Computed values

| Crystal | Symmetry | Functional | Unit cell volume (hexagonal axes) [Å³] | Number of atoms in the cell | Volume per atom [Å³] |
|---|---|---|---|---|---|
| GaZn8Au6 | R-3 | PBEsol | 763.4 | 45 | 16.96 |